Within r2SCAN, orthorhombic Cl3Cs2F2Zn (space group Amm2) is found to have an average Cl nearest-neighbor distance of 2.385 Å.